First-principles data

[a hydrogen-like model (on r²SCAN's band mass)] cubic cobalt sulfoantimonide (CoSbS) [P2_13], interstitial Cu (Cu_i) (remark: a hydrogen-like estimate): defect's donor level, below the conduction-band bottom = 0.06 eV
[DFT-r2SCAN] Mn4GeC2As [P-6m2]: log moment slope with log volume = 1.47, hydrostatic bulk modulus = 153 GPa